PET-OMAD-S (machine-learned potential) run on Cd2Zn6S7Se [Cm] finished: conventional cell volume (32 atoms) = 669.6 Å³
EAM (force field) run on AgAl₂Cu₂Pt₃ [Fmmm, #69] (remark: doubtful: it relaxed to a cell whose proportions differ from the given one's by over 8%) finished: cell volume = 455.3 Å³, number of atoms in the cell = 32
PBEsol run on V4NbGe4 [I4/m] finished: volume of the unit cell (18 atoms) = 269.5 Å³
PBEsol run on AlB2-type zirconium diboride finished: volume of the conventional unit cell = 30.21 Å³, number of atoms in the cell = 3
PET-OMat-S (machine-learned potential) run on CuInPtSc [F4̄3m, #216] finished: volume of the unit cell (Z = 4) = 277.2 Å³
MACE-MPA-0 (machine-learned potential) run on FeNi₃ [R3̄m, #166] finished: cell volume (hexagonal axes, 12 atoms) = 134.1 Å³, volume per atom = 11.17 Å³
PBEsol run on B₁₆Hg₂PbTi₁₀ [P3m1, #156] finished: unit-cell volume = 300.4 Å³, number of formula units Z = 1
MACE-MPA-0 (machine-learned potential) run on As₃Ga₅Sb₂ [Cm, #8] finished: unit-cell volume = 520.5 Å³, number of formula units Z = 2
PBEsol run on AlGeLa [P6₃/mmc, #194] finished: unit cell volume = 137.1 Å³, number of atoms in the cell = 6
rev-vdW-DF2 run on CsHSe [Pm] finished: conventional cell volume (Z = 1) = 85.26 Å³
r2SCAN run on cubic hafnium oxide [Fm3̄m, #225] finished: cell volume V = 129.4 Å³, number of formula units Z = 4
r2SCAN run on GaS₃Se₂Y₆ [C2/m, #12] finished: unit-cell volume (Z = 2) = 550.6 Å³
r2SCAN run on Ca3F7 [C2/m] finished: unit cell volume = 254.6 Å³, number of formula units Z = 2
r2SCAN run on BaLa2NbN4F [I4/mcm] finished: volume of the conventional unit cell = 599.0 Å³, number of formula units Z = 4
PBEsol run on AsPd₂Te₃ [P3̄m1, #164] finished: cell volume (12 atoms) = 269.2 Å³
PET-OMAD-S (machine-learned potential) run on AgGaTe2 [I-42d] finished: volume of the conventional unit cell (Z = 4) = 480.1 Å³
LDA run on HfO₆Sn₂ [P3̄1m, #162] finished: unit cell volume (Z = 1) = 107.2 Å³, volume per atom = 11.91 Å³
r2SCAN run on SnZnO2 [R3m] finished: unit-cell volume (hexagonal axes, 24 atoms) = 357.8 Å³
r²SCAN+rVV10 run on Pt₂SSe₅Ti [P3m1, #156] finished: unit cell volume (Z = 1) = 192.6 Å³
r2SCAN run on ErHO [F4̄3m, #216] finished: volume of the conventional unit cell = 140.5 Å³, number of formula units Z = 4
PET-OMAD-S+D3(BJ) (machine-learned potential) run on germanium dioxide (GeO₂) [Ima2, #46] finished: unit-cell volume (24 atoms) = 444.1 Å³
r2SCAN run on FeNi₂Si₃ [Pnma, #62] finished: conventional cell volume (24 atoms) = 284.2 Å³
PBEsol run on MgCo6Ge6 [P6/mmm] finished: unit-cell volume (13 atoms) = 168.7 Å³
GFN1-xTB (tight binding) run on Ti3CN2 [C2/m] finished: conventional cell volume (Z = 4) = 226.2 Å³
LDA run on SrMgAg2Si2 [P-3m1] finished: cell volume V = 117.3 Å³, number of formula units Z = 1
PET-OMat-S (machine-learned potential) run on RhGa3 [Pm-3m] finished: unit cell volume = 61.71 Å³, number of formula units Z = 1
r2SCAN run on Ba₂Cu₆P₃ [P6̄2m, #189] finished: unit cell volume (Z = 1) = 220.1 Å³
SG4 run on AgHf₂LiSc₂Se₈ [Imm2, #44] finished: cell volume = 668.1 Å³, number of formula units Z = 2
SevenNet-0 (machine-learned potential) run on AsGaNi [F4̄3m, #216] finished: unit cell volume = 191.0 Å³, number of atoms in the cell = 12, volume per atom = 15.92 Å³
LDA run on Al₂Ga₃In₃Sb₈ [Cm, #8] finished: unit-cell volume (32 atoms) = 966.4 Å³
r2SCAN run on B₃C₅Li₄ [Pmm2, #25] finished: cell volume V = 87.96 Å³, number of formula units Z = 1
PBE run on LiAlTi2O6 [Pmm2] finished: cell volume V = 133.4 Å³, number of atoms in the cell = 10